[r²SCAN+U] Sr2YMoO6 (P21/c, monoclinic): mean Bader basin volume (Sr) = 16.5 Å³, mean Bader basin volume (Y) = 12.0 Å³, mean Bader basin volume (Mo) = 9.2 Å³, mean Bader basin volume (O) = 14.2 Å³
[r2SCAN] WNi8Ir2 (P-1): mean Bader basin volume (W) = 13.4 Å³, mean Bader basin volume (Ni) = 10.4 Å³, mean Bader basin volume (Ir) = 15.5 Å³
[r2SCAN] Ta2WGa2 (P4/mbm, tetragonal): mean Bader basin volume (Ta) = 15.0 Å³, mean Bader basin volume (W) = 19.3 Å³, mean Bader basin volume (Ga) = 15.1 Å³
[r²SCAN+rVV10] AsTe3 (R-3m, rhombohedral): mean Bader basin volume (As) = 22.8 Å³, mean Bader basin volume (Te) = 30.3 Å³
[r2SCAN] Nb4SiC2 (Cmcm, orthorhombic): mean Bader basin volume (Nb) = 13.4 Å³, mean Bader basin volume (Si) = 18.6 Å³, mean Bader basin volume (C) = 11.6 Å³
[r2SCAN] Cu6Zn5Al (Cmmm, orthorhombic): mean Bader basin volume (Cu) = 13.5 Å³, mean Bader basin volume (Zn) = 12.2 Å³, mean Bader basin volume (Al) = 7.9 Å³
[r2SCAN] La6Ir3Pt (P21/m, monoclinic): mean Bader basin volume (La) = 25.4 Å³, mean Bader basin volume (Ir) = 34.7 Å³, mean Bader basin volume (Pt) = 35.7 Å³
[r2SCAN] La12Ni6Si (Im-3, cubic): mean Bader basin volume (La) = 28.2 Å³, mean Bader basin volume (Ni) = 22.5 Å³, mean Bader basin volume (Si) = 41.4 Å³
[r2SCAN] LiSr2La2RuO8 (Imm2, orthorhombic): mean Bader basin volume (Li) = 2.7 Å³, mean Bader basin volume (Sr) = 16.1 Å³, mean Bader basin volume (La) = 18.3 Å³, mean Bader basin volume (Ru) = 9.3 Å³, mean Bader basin volume (O) = 13.5 Å³
[r2SCAN] Sr2Pt4Al5 (Fmmm, orthorhombic): mean Bader basin volume (Sr) = 20.2 Å³, mean Bader basin volume (Pt) = 36.1 Å³, mean Bader basin volume (Al) = 8.9 Å³
[r2SCAN] MnFe3Co4 (Im-3m, cubic): mean Bader basin volume (Mn) = 10.6 Å³, mean Bader basin volume (Fe) = 11.0 Å³, mean Bader basin volume (Co) = 12.1 Å³
[r²SCAN+rVV10] PbBiBS4 (P21, monoclinic): mean Bader basin volume (Pb) = 25.2 Å³, mean Bader basin volume (Bi) = 24.2 Å³, mean Bader basin volume (B) = 3.9 Å³, mean Bader basin volume (S) = 27.5 Å³